Calculated properties

NbSiAs (No. 129) was studied in MACE-MPA-0 (machine-learned potential), where its unit-cell volume equals 98.64 Å³ and its number of atoms in the cell equals 6.
KVO₂ (No. 12) was studied in r2SCAN+U, where its unit cell volume (Z = 2) equals 98.96 Å³ and its volume per atom equals 12.37 Å³.
Rb₂CaCl₂I₂ (No. 139) was studied in r²SCAN, where its unit-cell volume equals 538.9 Å³, its number of atoms in the cell equals 14 and its volume per atom equals 38.49 Å³.
Mg2TlGa (F-43m) was studied in GGA-PBE, where its cell volume (Z = 4) equals 374.8 Å³ and its volume per atom equals 23.43 Å³.
ordered Sc₀.₇₅Al₀.₂₅N (No. 139) was studied in GGA-PBEsol, where its cell volume V equals 169.3 Å³, its number of atoms in the cell equals 16 and its volume per atom equals 10.58 Å³.
Cs3ZnCl5 (I4/mcm) was studied in r2SCAN+rVV10, where its unit cell volume (36 atoms) equals 1191 Å³.
NaLi₃NpO₅ (No. 8) was studied in GGA-PBEsol, where its cell volume V equals 212.7 Å³ and its number of atoms in the cell equals 20.
BaSr₃Cu₄Sb₄ (No. 12) was studied in GGA-PBEsol, where its volume of the unit cell equals 621.7 Å³ and its number of formula units Z equals 2.